Calculated properties

Cu2InS2Se(001) surface (space group Cc, monoclinic), terminated by a half-occupied layer of Cu, with 2 S beneath by r2SCAN meta-GGA -> work function 5.43 eV
intermetallic Ba2Rh2Ga3 (space group P21/c, monoclinic) by r2SCAN meta-GGA -> mean Bader charge (Ba) 1.22 e, mean Bader charge (Rh) -1.09 e, mean Bader charge (Ga) -0.09 e